thallium indium neptunium oxide (TlIn₂NpO₈) (Cmmm); HSE06; calculated direct gap Eg^dir: 2.69 eV; calculated electronic band gap Eg with SOC included: 2.12 eV; calculated minimum direct band gap with spin-orbit coupling: 2.14 eV
Y6RuCu5 (Cmmm); r2SCAN; rigidity modulus: 36.7 GPa; tensile modulus: 95.6 GPa; Poisson's ratio σ: 0.30; D_calc: 6.40 g/cm³; bulk modulus B: 80.1 GPa; universal elastic anisotropy index: 0.00
Ba₂RhSbO₆ (Fm3̄m); r2SCAN; Re(ε) at 633 nm: 6.0; imaginary part of the dielectric function at 633 nm: 0.31
Mn-Pt-Ni compound MnPt₃Ni₄ (P4/mmm), (001) biaxial strain, ε = -0.5%; PBEsol+DMFT (remark: not the ground state); largest paramagnetic-state d-shell local moment at long times: 3.461 μ_B; maximum short-time (τ = 0) d-shell moment: 3.635 μ_B
aluminum chromium oxide (Al₃CrO₆) (R3); HSE06; magnitude of the largest Cr magnetic moment within atomic spheres: 2.44 μ_B
magnesium zinc telluride (MgZn₂Te₃) (Cc), Al in an interstitial position; the study of a defect (r2SCAN+rVV10, against HSE06's band edges); defect formation energy for a midgap Fermi level, minimized over the allowed atomic chemical potentials: 2.43 eV; ΔEf of the interstitial (EF at mid-gap, μ of the pure element): 2.43 eV
cesium molybdenum selenide (CsMo₃Se₃) (P6₃/m); r2SCAN+rVV10; rigidity modulus: 20.2 GPa; tensile modulus: 51.1 GPa; Poisson's ratio σ: 0.27; D_calc: 6.15 g/cm³; bulk modulus B: 28.9 GPa; universal elastic anisotropy index: 4.2 [measured: density 6.15 g/cm³ (X-ray density)]
c-zirconium(IV) nitride, Mg in an interstitial position; r2SCAN (remark: may include the filling of a band); interstitial magnesium binding energy: -6.59 eV; voltage for inserting one magnesium atom: -3.30 V
La6AsTe3S2 (C2/m), (131) surface, ending in 3 La over AsTe3S2; r2SCAN+rVV10; outward displacement of the outermost La atoms relative to the slab centre: -0.22 angstrom
cesium gold copper arsenide (Cs₄AuCuAs₂) (C2/m), neutral Cu monovacancy, 32 atoms per supercell; PBEsol (remark: doubtful); total magnetic moment per cell: 0.193 μ_B; largest on-site spin moment: 0.032 μ_B
YAu (Cmcm); r2SCAN; formation energy: -0.96 eV/atom
amorphous W₆₇B₃₃; r2SCAN (remark: a learned potential made the glass; this method failed its lab check); thermal conductivity (electronic + lattice) at room temperature: 5.00 W m⁻¹ K⁻¹; electronic part of the thermal conductivity (κel) at room temperature: 4.47 W m⁻¹ K⁻¹; phonon contribution to the thermal conductivity at room temperature: 0.54 W m⁻¹ K⁻¹
Ca-La-Mg-Ni compound CaLaMg₂Ni (P4/mmm); r2SCAN; lightness (L*): 76; a* value: -1; colour coordinate b*: 0.00; C*ab: 1
Sr4AgIn12 (Im-3m); r2SCAN; Fermi-level DOS projected onto Sr 4d orbitals (per eV per Sr atom): 0.53; Fermi-level DOS projected onto Ag 4d orbitals (per eV per Ag atom): 0.044; Fermi-level DOS projected onto In 5s orbitals (per eV per In atom): 0.069; Fermi-level DOS projected onto In 5p orbitals (per eV per In atom): 0.41
tantalum niobium carbide (Ta₂NbC₃) (I4/mmm); PET-OMat-S (machine-learned potential); volume: 11.3 Å³/atom
niobium tungsten oxide (Nb₂WO₆) (P4₂/mnm); r2SCAN+U; electron effective mass: 1.10 m0